Simulation summary

Pb₅Se₄Te in P6₃/mmc by GFN1-xTB (tight binding) → volume 34 Å3/atom
Rb2PdIBr3 in Amm2 by r2SCAN+rVV10 → occupation n_4p per Br atom 5.5, barycentre of the filled part of the Br 4p band referenced to the valence band edge Ev -2.09 eV
Mn4CN in I-4m2 by optB86b-vdW → calculated density 6.68 g/cc, ΔE vs. competing phases 141 meV/atom, density of states at the Fermi energy 0.63 per eV per atom
quadruple perovskite BiMn₇O₁₂ in Cm by r2SCAN+U → magnetic moment 1.4 μB per atom
In2Ge2S7 in Fd-3m by SevenNet-0 (machine-learned potential) → Hill shear modulus 19.21 GPa, polycrystalline Young's modulus (Hill) 53.56 GPa, second-order elastic constant C11 128.4 GPa, second-order elastic constant C12 62.59 GPa, second-order elastic constant C44 13.18 GPa, ν (Hill average) 0.394
clinopyroxene NaMnGe₂O₆ by r2SCAN+U → theoretical direct band gap 1.18 eV
Na₃AgH₄ in Pmn2₁ by r2SCAN → energy above the ground-state hull 42 meV/atom, cohesive energy Ec 2.10 eV per atom, calculated density 2.52 g/cc
Sr2IrO5 in Pna21 by HSE06 → theoretical direct band gap 2.07 eV